## MoNiCu [P-6m2]
PBEsol results
near-Fermi-level density of states (DOS, window half-width ≈ 0.2 eV): 0.405 states/eV per atom
Fermi-surface average of v_F: 4.430 10⁵ m/s
Voigt–Reuss–Hill shear modulus: 110.5 GPa
E_Hill: 287.5 GPa
stiffness matrix element C11: 414.5 GPa
stiffness matrix element C12: 170.8 GPa

## CaMnAs [P4/nmm]
r2SCAN results
volumetric mass density: 4.51 g/cm3
E_coh: 3.56 eV atom⁻¹
density of states at the Fermi level: 0.256 per eV per atom

## GeAs [R3m]
r2SCAN+rVV10 results
nearest-neighbour bond length d(Ge–As): 2.45 Å

## cesium carbonate [P21/c]
r2SCAN results
modulus of rigidity (G): 9.3 GPa
E-modulus: 24.4 GPa
ν: 0.32
volumetric mass density: 4.26 g/cm3
K: 21.2 GPa
universal anisotropy factor A_U: 1.4
observed: density 4.24 g/cm³

## Hf8ON7 [Fm-3m]
r2SCAN results
formation enthalpy: -1.9 eV atom⁻¹

## Zr5ZnSb3 [P63/mcm]
the bands' velocities (r2SCAN, with PBEsol's spin-orbit correction) results
r2SCAN plasma frequency: 2.40 eV

## zinc hexafluorostannate [P-31c]
r2SCAN results
B/G: 1.32
longitudinal wave speed c_L: 4.03 km/s
transverse acoustic velocity: 2.48 km/s
Debye sound velocity v_D: 2.73 km/s
Debye temperature: 347 K
minimum lattice thermal conductivity κ_min: 0.91 W m-1 K-1

## Sc2Te3 (001) (Fddd)/Pr2O3 (110) (Ia-3)
r2SCAN+rVV10 results
work of separation: 1.12 J/m²
smallest cross-interface atomic separation: 1.92 Å
interface dipole Δ: 2.15 eV

## CsYHgSe3 [Cmcm], at T = 300 K
r2SCAN+rVV10 results
median speed of the phonons responsible for heat conduction along the easiest heat-flow direction: 1.5 km/s
median τ of heat-carrying phonons along the κ_max direction: 6.1 ps

## Bi2Al4O9 (010) (Pbam) on GaAs (110) (F-43m)
r2SCAN+rVV10 with HSE06 band edges results
valence band offset of Bi2Al4O9 with respect to GaAs: -2.59 eV
conduction band offset of Bi2Al4O9 with respect to GaAs: -0.03 eV

## C15H18N4 [P-1]
r2SCAN+rVV10 results
mean atoms-in-molecules (AIM) charge on C: 0.09 e
mean atoms-in-molecules (AIM) charge on H: 0.03 e
mean atoms-in-molecules (AIM) charge on N: -0.46 e

## RbMnBr2Cl [R-3m]
r2SCAN+U+rVV10 results
mean atoms-in-molecules (AIM) charge on Rb: 0.88 e
mean atoms-in-molecules (AIM) charge on Mn: 1.38 e
mean atoms-in-molecules (AIM) charge on Br: -0.73 e
mean atoms-in-molecules (AIM) charge on Cl: -0.79 e